{"compound": "Al3FeSi2", "space_group": "Pbcn, no. 60", "method": "r2SCAN", "plasma frequency [eV]": 2.73, "rms Fermi velocity [×10⁵ m/s]": 3.68, "resistivity times mean free path [×10⁻¹⁶ Ω m²]": 26.4, "lowest plasma frequency [eV]": 2.11, "highest plasma frequency [eV]": 3.61, "resistivity times mean free path along best axis [×10⁻¹⁶ Ω m²]": 16.7}
{"compound": "BaMgGa2Al", "space_group": "I-4m2", "method": "r2SCAN", "mean Bader basin volume (Ba) [Å³]": 27.2, "mean Bader basin volume (Mg) [Å³]": 7.9, "mean Bader basin volume (Ga) [Å³]": 32.0, "mean Bader basin volume (Al) [Å³]": 20.4}
{"compound": "Sb2Te2S", "space_group": "R3m, no. 160", "system": "temperature: 300, bands: hse06, carriers: holes, doping: 19", "method": "strained cells' stresses (r²SCAN+rVV10)", "longitudinal modulus, as AMSET was given it [GPa]": 49}
{"compound": "AgCaP3O9", "space_group": "P-1, no. 2", "method": "r2SCAN", "electron density of states mass [m_e]": 0.62, "effective density of conduction states at 300 K [per cm³]": 1.2e+19, "distance to the next conduction band [eV]": 2.10, "hole mass [m_e]": 9.0, "hole density of states mass [m_e]": 7.1, "effective density of valence states at 300 K [per cm³]": 4.7e+20}
{"compound": "Li7BiTe2", "space_group": "I4/mmm", "method": "r²SCAN+rVV10", "formation energy [eV/atom]": -0.94}
{"compound": "a-SiZrLaON (26.5 at.% Si, 7.6 at.% Zr, 6 at.% La, 24.5 at.% O and 35.3 at.% N)", "method": "r²SCAN+rVV10", "remark": "a learned potential made the glass; this method failed its lab check; its conductivities tend to be low", "Allen-Feldman thermal conductivity (100 K) [W/(m K)]": 0.362, "Allen-Feldman thermal conductivity (150 K) [W/(m K)]": 0.523, "Allen-Feldman thermal conductivity (200 K) [W/(m K)]": 0.644, "Allen-Feldman thermal conductivity (250 K) [W/(m K)]": 0.734, "Allen-Feldman thermal conductivity (400 K) [W/(m K)]": 0.894, "Allen-Feldman thermal conductivity (500 K) [W/(m K)]": 0.950}
{"compound": "TiO2-B", "system": "substitutional nickel on the titanium site, 4i, frac. coords. 0.1 0 0.21, growth conditions minimizing the defect's E_form", "method": "r²SCAN with HSE06 band edges", "formation energy with Fermi level at valence band top (charge 0) [eV]": 2.17, "formation energy with Fermi level at valence band top (charge -1) [eV]": 4.01, "formation energy with Fermi level at valence band top (charge -2) [eV]": 6.10}
{"compound": "GaCuGeSiAs4", "space_group": "I-4, no. 82", "method": "r2SCAN", "net magnetic moment [μB/atom]": 0.00}